Computed values

Q: What does PET-OMAD-S (machine-learned potential) give for Si2SnGe (P-4m2)?
A: The cell volume V is 95.83 Å³ and the number of formula units Z is 1.

Task: estimate the rev-vdW-DF2 result for PtTeCl2 (P-1).
Answer: cell volume V (8 atoms) 192.2 Å³

Task: estimate the PBEsol result for AgTaO3 (C2/m).
Answer: cell volume V (Z = 8) 576.4 Å³ and volume per atom 14.41 Å³

Q: What does PET-OMat-S (machine-learned potential) give for Ni₂PdCo (P2/m, no. 10)?
A: The cell volume V is 48.28 Å³, the number of atoms in the cell is 4 and the volume per atom is 12.07 Å³.

Task: estimate the r2SCAN result for Cs₂ClO₄Br (I-42m, no. 121).
Answer: cell volume V 428.8 Å³ and number of formula units Z 2

Task: estimate the PBEsol result for Al₄GaAs₃P₂ (R3m, no. 160).
Answer: cell volume V (hexagonal axes, 30 atoms) 654.1 Å³

Q: What does r2SCAN give for GaRh₃Hf₂ (P-3m1, no. 164)?
A: The cell volume V is 192.7 Å³ and the number of atoms in the cell is 12.

Task: estimate the r2SCAN result for Al₄CaAs₄ (P-3m1, no. 164).
Answer: cell volume V (9 atoms) 208.5 Å³

Q: What does PET-MAD-S 1.6 (machine-learned potential) give for Ru₄HfSrSi₄ (C2/m, no. 12)?
A: The cell volume V (20 atoms) is 325.9 Å³.

Task: estimate the rigid-ion Morse (force field) result for ZrNiO₃ (R-3, no. 148).
Answer: cell volume V (hexagonal axes, 30 atoms) 352.4 Å³

Q: What does PBE give for WHfO₄ (Pc, no. 7)?
A: The cell volume V (12 atoms) is 134.5 Å³.

Task: estimate the rVV10 result for C₁₀H₆F₆N₂O₂ (P-1, no. 2).
Answer: cell volume V (26 atoms) 256.8 Å³

Q: What does HSE06+D3 give for hexagonal close-packed Lu?
A: The cell volume V is 57.40 Å³ and the number of atoms in the cell is 2.

Task: estimate the MACE-MPA-0 (machine-learned potential) result for Ni₅Co₂Mn (Cmmm, no. 65).
Answer: cell volume V (Z = 2) 178.9 Å³ and volume per atom 11.18 Å³

Q: What does r2SCAN+rVV10 give for Ag2SiSeS2 (Cmc21)?
A: The cell volume V (24 atoms) is 531.4 Å³.

Q: What does SCAN+rVV10 give for GaSi₃C₃N (Pm, no. 6)?
A: The cell volume V (Z = 1) is 83.78 Å³.

Q: What does vdW-DF3-opt2 give for MgKCsSe₂ (I-4m2, no. 119)?
A: The cell volume V is 336.1 Å³ and the number of formula units Z is 2.

Task: estimate the rVV10 result for C₂₀H₂₈Cl₂O₄ (P2₁/c, no. 14).
Answer: cell volume V (108 atoms) 970.6 Å³

Task: estimate the LDA result for Al₃CuNiCo (Amm2, no. 38).
Answer: cell volume V 138.9 Å³ and number of atoms in the cell 12

Task: estimate the r2SCAN+D4 result for Mg₂SbS₂ (P6₃/mmc, no. 194).
Answer: cell volume V 244.4 Å³ and number of formula units Z 2

Q: What does r2SCAN give for Cu₂GeSe₃ (Cmc2₁, no. 36)?
A: The cell volume V (24 atoms) is 517.6 Å³ and the volume per atom is 21.57 Å³.

Q: What does PET-MAD-S 1.6 (machine-learned potential) give for GaInPSb (P3m1, no. 156)?
A: The cell volume V is 109.5 Å³, the number of formula units Z is 1 and the volume per atom is 27.36 Å³.

Task: estimate the PBE result for FeNiAs (P4/nmm).
Answer: cell volume V 77.10 Å³ and number of formula units Z 2

Q: What does vdW-DF2 give for omeiite (OsAs₂) (Pnnm, no. 58)?
A: The cell volume V is 115.4 Å³ and the number of formula units Z is 2.

Q: What does HSE06 give for Pd₃Pt (Pmm2, no. 25) (remark: doubtful)?
A: The cell volume V (4 atoms) is 60.12 Å³ and the volume per atom is 15.03 Å³.

Task: estimate the PET-MAD-S 1.6 (machine-learned potential) result for Hg₃Cu₂Pt₃ (P4mm, no. 99).
Answer: cell volume V 133.9 Å³ and number of atoms in the cell 8

Q: What does PBEsol give for monoclinic Pt₃Si?
A: The cell volume V (Z = 4) is 233.6 Å³.

Q: What does r2SCAN+U give for Cr₂MnO₈ (Pnnm, no. 58)?
A: The cell volume V is 295.5 Å³, the number of formula units Z is 2 and the volume per atom is 13.43 Å³.

Q: What does r2SCAN give for ReRu₂CrSr₃NaO₁₆ (P-4m2, no. 115)?
A: The cell volume V is 386.4 Å³ and the number of atoms in the cell is 24.

Task: estimate the WC result for Ga₅As₃Sb₂ (Imm2, no. 44).
Answer: cell volume V 507.7 Å³, number of formula units Z 2 and volume per atom 25.39 Å³

Q: What does PET-OMat-S (machine-learned potential) give for Al₃IrNb₂ (P6₃/mmc, no. 194)?
A: The cell volume V (Z = 2) is 189.1 Å³.

Task: estimate the r2SCAN result for Pd₃Fe₂ (Cmcm, no. 63).
Answer: cell volume V 283.4 Å³ and number of atoms in the cell 20